Calculated properties

## Hf-V-Ga compound Hf2V3Ga [R-3m, #166]
r2SCAN meta-GGA results
V spin moment magnitude (with SOC): 1.24 μB
net spin moment with SOC: 1.34 μB per formula unit

## P63/mmc La(0001)/Pnma Cr3C2(001)
r²SCAN+rVV10 results
interfacial work of separation: 2.94 J m-2
minimum atom–atom distance between film and substrate: 2.42 Å
contact potential difference Φ(La) − Φ(Cr3C2): -1.44 eV

## Gd4GeO8 [Pnma, #62]
r2SCAN meta-GGA results
c-axis electron effective mass: 0.53 m_e
conduction-band effective mass along b: 0.60 m_e
effective mass of electrons along the crystallographic a axis: 0.64 m_e

## R-3m RbPrSe2(10-14) with an I4/m Ga2Te5(101) overlayer
r²SCAN+rVV10 with HSE06 band edges results
remark: 4f levels left out
valence band offset (Ga2Te5 relative to RbPrSe2): 0.229 eV
conduction band offset (Ga2Te5 relative to RbPrSe2): -0.790 eV

## strontium calcium oxide (SrCa4O5) [C2/m, #12], +1.6% biaxial (001) strain at constant perpendicular cell length
rigid-ion Morse (force field) results
strain energy: 5.711 meV atom⁻¹
average in-plane stress (tensile positive): 3.818 GPa

## Cr2GeS4 [Fd-3m, #227]
r²SCAN + SOC results
Cr orbital moment for magnetization along the a axis: -0.019 μB

## CaPb(BO3)2 [R-3, #148]
GW (G₀W₀@HSE06) results
calculated energy gap: 4.8 eV

## RuCo6 [R-3], (10-11) surface, 4.1 Å film
r2SCAN meta-GGA results
work function Φ: 4.3 eV